Computed values

crystal	symmetry	system	theory	remark	result
Al51Ca4Cr7	P-3m1	-	r²SCAN	-	total magnetic moment per atom 0.00 μB/atom
RbSb5V3	P6/mmm	-	r2SCAN+rVV10	-	average volume per atom 26.4 Å^3/atom
ZrNi2Pt	I-4m2	-	r²SCAN	-	⟨V_Bader⟩(Zr) 11.9 Å^3; ⟨V_Bader⟩(Ni) 12.6 Å^3; ⟨V_Bader⟩(Pt) 19.6 Å^3
orthorhombic Mo2C (010)/tetragonal MoO2 (100) interface	-	-	r2SCAN+rVV10	-	W_sep 3.21 J/m^2; shortest interfacial contact distance 1.98 Å; work function of Mo2C minus that of MoO2 -1.94 eV
TiO(IO3)2	Cmc21	-	r2SCAN+rVV10	-	dE_g/dP -73.4 meV/GPa; calculated ∂E_g/∂(ln V) 2.82 eV; calculated derivative of the smallest direct gap with respect to ln V 1.72 eV; K 38.4 GPa
AuLa2O4	Cmce	-	r²SCAN	-	plasma frequency ω_p 3.21 eV; root-mean-square Fermi velocity 8.47 ×10⁵ m/s; resistivity–mean free path product (ρλ) 40.3 ×10⁻¹⁶ Ω m²; minimum plasma energy ħω_p 0.04 eV; maximum plasma frequency 3.95 eV; product of bulk resistivity and mean free path (ρ_0λ) along the optimal axis 26.8 ×10⁻¹⁶ Ω m²
Cs2F6KTb	I4/m	-	r²SCAN	-	hole eff. mass (ab plane) 18 m₀; c-axis hole effective mass 26 m₀
a-Te36As32Ge32	-	-	r2SCAN+rVV10	a learned potential made the glass	volumetric mass density 5.275 g/cm³; Young's modulus of elasticity 30.880 GPa; average coordination number 2.987; bond length (mean) 2.586 Å; formation energy relative to the pure elements 0.082 eV/atom
W63Mo37 metallic glass	-	-	r²SCAN	a learned potential made the glass; some cells are partly ordered	harmonic specific heat at 500 K 0.162 J g⁻¹ K⁻¹; harmonic specific heat at 600 K 0.163 J g⁻¹ K⁻¹
Ac2LaNpO8	P2/m	-	r2SCAN shifted to the HSE06 gap	-	calculated onset energy in excess of the band gap E_g 0.32 eV; photon energy at which the direct absorption coefficient reaches 10 μm⁻¹ 3.00 eV; direct absorption coefficient at 589 nm 0.00 per μm; ideal solar cell efficiency η (thickness L = 0.5 μm, direct absorption) 12.0 %
Ge3Pt4SiZr4	Pm	-	r²SCAN	-	a-axis lattice constant 6.684 Å; unit-cell parameter b 3.966 Å; unit-cell parameter c 7.670 Å; ρ_calc 11.36 g/cm³; average nearest-neighbor distance 2.599 Å; lattice angle β of the conventional cell 90.31 deg
AuCsSe3	C2/c	[001], [010] shear strain component = +1.2%	GGA-PBEsol	-	strain energy 0.061 meV/atom; shearing stress (τ) 0.054 GPa